Simulation summary

Task: estimate the r2SCAN meta-GGA result for magnesium orthosilicate in I-42d.
Answer: cell volume 309.7 Å³, number of atoms in the cell 28 and volume per atom 11.06 Å³

Q: What does HISS+SOC give for GaAlSc6N2 in Fm-3m?
A: The cell volume is 669.6 Å³, the number of atoms in the cell is 40 and the volume per atom is 16.74 Å³.

Task: estimate the rVV10 result for C6H2B2Cl2Se4 in P-1.
Answer: cell volume 299.7 Å³ and number of atoms in the cell 16

Q: What does DFT (PBEsol) give for LuCuCoP2 in I-4m2?
A: The cell volume (Z = 2) is 134.6 Å³.

Q: What does SevenNet-l3i5 (machine-learned potential) give for In4PAs2Sb in R3m?
A: The cell volume (hexagonal axes, 24 atoms) is 733.6 Å³.

Task: estimate the DFT (PBEsol) result for Au2V3LiH4 in P4/mmm.
Answer: cell volume 94.80 Å³ and number of atoms in the cell 10

Q: What does r2SCAN meta-GGA give for Ru3Zr3Ge2B in P-62m?
A: The cell volume (9 atoms) is 138.5 Å³.

Q: What does r²SCAN+rVV10 give for Pd2Y3 in P4/mbm?
A: The cell volume (Z = 2) is 237.8 Å³ and the volume per atom is 23.78 Å³.